Computed values

We ran r2SCAN+rVV10 on glassy hafnium zirconium lutetium oxide (Hf₀.₇₉Zr₀.₁₁Lu₀.₁O₁.₉₅) (remark: a learned potential made the glass) and found that its vibrational entropy at 300 K is 2.47 k_B per atom and its ZPVE is 66.5 meV per atom.
We ran r2SCAN+rVV10 on glassy ZrAlON (32.9 at.% Zr, 3.7 at.% Al, 47.6 at.% O and 15.9 at.% N) (remark: a learned potential made the glass) and found that its vibrational entropy at 300 K is 2.20 k_B per atom and its ZPVE is 70.2 meV per atom.
We ran r2SCAN+rVV10 on amorphous Al68Ba32 oxide (remark: a learned potential made the glass) and found that its vibrational entropy at 300 K is 2.33 k_B per atom and its ZPVE is 77.1 meV per atom.
We ran r2SCAN+rVV10 on amorphous Zr67Y26Si7 oxynitride with 36% N (remark: a learned potential made the glass) and found that its vibrational entropy at 300 K is 2.32 k_B per atom and its ZPVE is 68.5 meV per atom.
When glassy Si₀.₄₇₃C₀.₂₃₁N₀.₂₉₇:H (9 at.% H, ρ = 2.811 g/cm³) is calculated with r2SCAN+rVV10 (remark: a learned potential made the glass), the vibrational entropy at 300 K is 1.161 k_B per atom and the ZPVE is 119 meV per atom.
When amorphous W77Cu23 is calculated with r²SCAN (remark: a learned potential made the glass; some cells are partly ordered), the vibrational entropy at 300 K is 4.45 k_B per atom and the ZPVE is 27.1 meV per atom.
We ran r2SCAN+rVV10 on glassy silicon boron oxide (Si₀.₉B₀.₁O₁.₉₅) (remark: a learned potential made the glass) and found that its vibrational entropy at 300 K is 1.66 k_B per atom and its ZPVE is 107 meV per atom.
We ran r2SCAN+rVV10 on glassy Se-Sb-Te (25 at.% Sb and 21 at.% Te, balance Se) (remark: a learned potential made the glass) and found that its vibrational entropy at 300 K is 5.60 k_B per atom and its ZPVE is 20.5 meV per atom.